Computed values

Within r2SCAN+rVV10, a-(HfO2)0.675(Ta2O5)0.325 (remark: a learned potential made the glass; this method failed its lab check; its conductivities tend to be low) is found to have an AF thermal conductivity at 300 K of 0.760 W/(m·K) and a 300 K thermal diffusivity of 0.315 mm²/s.
Within r2SCAN, Y3Ni2In4 (P-6) is found to have a density of states at the Fermi level of 0.34 per eV per atom.
Within r2SCAN with the coupling to phonons, Li3Pd2H7 (I4/mmm) (spin-orbit: if heavy) is found to have a γ (r2SCAN, with SOC correction if any) of 3.80 mJ/(mol K²).
Within r2SCAN+rVV10, lisiguangite (BiCuPtS3) is found to have a ΔEf of -0.47 eV per atom.
CuSH (P21) was studied in r2SCAN+rVV10, where its effective mass of electrons equals 0.46 m_0.
ZWP (Pbcn) was studied in r2SCAN shifted to the HSE06 gap, where its a-axis refractive index at 589 nm equals 1.76, its index of refraction along b at a wavelength of 589 nm equals 1.77 and its index of refraction along c at a wavelength of 589 nm equals 1.76.
C18H14CuN8O8S2 (P-1) was studied in r2SCAN+rVV10, where its paramagnetic Curie temperature θp equals -0.77 K.
Within HSE06 + SOC, electrons in MgZnSe2 (Cm) is found to have a Seebeck coefficient at 600 K and a carrier concentration of 1e+18 cm⁻³ of -361 μV K⁻¹, a Seebeck coefficient at 600 K and a carrier concentration of 1e+19 cm⁻³ of -176 μV K⁻¹ and a Seebeck coefficient at 600 K and a carrier concentration of 1e+20 cm⁻³ of -53 μV K⁻¹.
C24H24MnN6O4 (P-1) was studied in r2SCAN+rVV10 shifted to the HSE06 gap, where its long-wavelength limit of the optical refractive index n∞ equals 1.74, its high-frequency relative permittivity equals 3.04, its refractive index at 589 nm equals 1.78, its static electronic birefringence equals 0.232, its birefringence at 589 nm equals 0.251 and its V-number equals 27.
A (201) slab of Ti4C3 (C2/m) was studied in r2SCAN, where its vacuum work function equals 3.28 eV.
Within r2SCAN, Pd(i) migration in bulk 2H-tungsten disulphide (neutral) is found to have a (0 0 1) in-plane migration barrier of 0.60 eV.
Within r2SCAN shifted to the HSE06 gap, BaSr2In2O6 (I4mm) is found to have a calculated absorption onset energy minus bandgap of 0.91 eV, a direct absorption onset at α = 10 μm⁻¹ of 5.02 eV, a linear absorption coefficient (direct transitions, 589 nm) of 0.00 per μm and a theoretical maximum power conversion efficiency of a 0.5 μm thick solar cell from direct absorption of 2.4 %.
K2Cu3As4O12 (C2/m) was studied in HSE06, where its calculated energy gap equals 3.58 eV.
MgV4S8 (P-1) was studied in HSE06, where its calculated energy gap equals 0.96 eV.
Within PBEsol, Rh3In (P63/mmc) is found to have a phonon-induced electrical resistivity parallel to the basal plane at 300 K of 17.33 micro-ohm cm, a phonon contribution to the c-axis resistivity at 300 K of 17.54 micro-ohm cm, a total EPC strength λ of 0.226 and a mean free path le of conduction electrons at 300 K of 8.406 nm.
Within HSE06, Rb3CdMn2Cl9 (P-3m1) is found to have a calculated Eg^dir of 4.21 eV.